{"compound": "O3W", "space_group": "P4/nmm", "method": "HSE06 hybrid DFT", "calculated energy band gap [eV]": 1.72, "lab value": "O3W (P21/c): band gap = 2.75 eV"}
{"compound": "Ga2LaScZn2", "space_group": "P-3m1", "method": "r2SCAN meta-GGA", "lightness in the CIE L*a*b* color space": 77, "CIELAB a* (+ red, − green)": -2, "CIELAB b*": 5, "C*": 6}
{"compound": "Ag2C2O6Zn", "space_group": "R-3", "method": "r2SCAN meta-GGA", "cell volume per atom [Å³ per atom]": 11.1}
{"compound": "Al2Se3", "space_group": "Cm", "method": "r2SCAN+D4", "calculated energy band gap [eV]": 1.80, "lab value": "Al2Se3 (wurtzite, P63mc): band gap = 3.1 eV (298 K)"}
{"compound": "TaRhCo", "space_group": "P63/mmc", "system": "+3% biaxial strain in the (0001) plane, other dimensions held", "method": "HSE06 hybrid DFT", "lowest Γ-point phonon frequency excluding acoustic modes (imaginary reported as negative) [cm-1]": 67.38}
{"compound": "MoN3VZr", "space_group": "I4mm", "system": "cell parameters taken from ZrTiMoN3", "method": "DFT (PBEsol)", "mean density of states in a window of roughly ±0.2 eV centred on EF [states/eV per atom]": 0.669, "spin polarization near EF [%]": 4.72, "maximum atom-resolved spin moment [Bohr magnetons]": 0.329}
{"compound": "Se2SnV", "space_group": "P6_3/mmc", "method": "r2SCAN meta-GGA", "Néel transition temperature [K]": 66, "mean-field critical temperature [K]": 160, "Curie-Weiss temperature θCW [K]": -359, "width of the magnon spectrum [meV]": 150, "minimum magnon velocity v_min [km/s]": 26}
{"compound": "B18Ba2La", "space_group": "P4/mmm", "method": "r2SCAN meta-GGA", "N(EF) [per eV per atom]": 0.059}
{"compound": "AlLa2O6Sc", "space_group": "P2_1/c", "method": "HSE06 hybrid DFT", "calculated minimum vertical gap between the valence and conduction bands [eV]": 5.93, "calculated electronic band gap Eg with SOC included [eV]": 5.91}
{"compound": "TaNbMnB4", "space_group": "Imm2", "method": "r2SCAN meta-GGA", "imaginary part of the dielectric constant due to interband transitions at 3 eV": 15, "imaginary part of the dielectric constant due to interband transitions at 5 eV": 11}
{"compound": "B3CsO7Si", "space_group": "Pna2_1", "method": "r2SCAN meta-GGA", "k²_max (thickness-shear mode) [%]": 0.5, "max. e31,f (clamped film) [C/m2]": 0.11, "largest energy harvesting figure of merit e31,f²/ε [GPa]": 0.24}
{"compound": "Al3Mn2(111) surface", "space_group": "P4_132", "system": "top layer a half layer of Al, then 3 Al and 3 Mn", "method": "r2SCAN meta-GGA", "WF [eV]": 4.31}
{"compound": "NiO6PuRa2", "space_group": "Fm-3m", "method": "r2SCAN+U", "site-projected magnetic moment of Ni [Bohr magnetons]": 1.65, "site-projected magnetic moment of Pu [Bohr magnetons]": 2.23, "site-projected magnetic moment of O [Bohr magnetons]": -0.05}
{"compound": "SrLaAgSe2S", "space_group": "Cmcm", "system": "Fe on La's site, in the growth that favours it most", "method": "r2SCAN+rVV10 with HSE06 band edges", "midgap formation energy [eV]": 1.35}
{"compound": "La3Zn3Ge2SbO14", "space_group": "P3", "method": "DD-RSH-CAM with spin-orbit coupling", "calculated difference between the lowest direct and fundamental band gaps (E_dir − Eg) in DD-RSH-CAM [eV]": 0.03}
{"compound": "Cu5Sc6Si", "space_group": "Cmmm", "method": "r2SCAN meta-GGA", "Vzz at the Si nucleus [×10²¹ V/m²]": -0.34, "asymmetry parameter η of the Si EFG tensor": 0.76}
{"compound": "Pb2MnWO6", "space_group": "Fm-3m", "method": "r2SCAN + spin-orbit coupling", "magnetocrystalline anisotropy energy per unit volume [MJ/m³]": -0.051, "magnetocrystalline anisotropy (MCA) [meV per magnetic atom]": -0.042}
{"compound": "CoFeNi(001) surface", "space_group": "Pnma", "system": "7.4 Å thin film", "method": "MEAM (force field)", "surface energy γ [J/m^2]": 2.31}
{"compound": "YGeBi", "space_group": "Cmcm", "method": "PBEsol+SOC", "calculated energy band gap [eV]": 0.00}
{"compound": "CaO3Pt", "space_group": "P6_322", "method": "TASK", "remark": "doubtful", "me* [mₑ]": 2.21}
{"compound": "Au2Ga2Zn", "space_group": "P-3m1", "method": "r2SCAN meta-GGA", "formation energy per atom [eV/atom]": -0.17}
{"compound": "CuF6Nb", "space_group": "Fm-3m", "system": "mobile holes (h⁺)", "method": "HSE06 + spin-orbit coupling", "Seebeck coefficient at 600 K and a carrier concentration of 1e+18 cm⁻³ [uV/K]": 874, "Seebeck coefficient at 600 K and a carrier concentration of 1e+19 cm⁻³ [uV/K]": 676, "Seebeck coefficient at 600 K and a carrier concentration of 1e+20 cm⁻³ [uV/K]": 477, "Seebeck coefficient at 600 K and a carrier concentration of 1e+21 cm⁻³ [uV/K]": 277}
{"compound": "B4Ba5F2O10", "space_group": "C2/c", "system": "mobile holes (h⁺)", "method": "r2SCAN + spin-orbit coupling", "remark": "The holes are so heavy that they may hop rather than move in bands, which the calculation assumes", "Seebeck coefficient at 900 K and a carrier concentration of 1e+18 cm⁻³ [uV/K]": 774, "Seebeck coefficient at 900 K and a carrier concentration of 1e+19 cm⁻³ [uV/K]": 576, "Seebeck coefficient at 900 K and a carrier concentration of 1e+20 cm⁻³ [uV/K]": 377, "Seebeck coefficient at 900 K and a carrier concentration of 1e+21 cm⁻³ [uV/K]": 179}
{"compound": "CuRh2Sn", "space_group": "P4/mmm", "method": "r2SCAN meta-GGA", "average Rh Bader charge [e]": -0.52, "average Cu Bader charge [e]": 0.22, "average Sn Bader charge [e]": 0.82}